Simulation summary

FeSi-type CoSi by revTPSS => local spin moment on Co 0.00 Bohr magnetons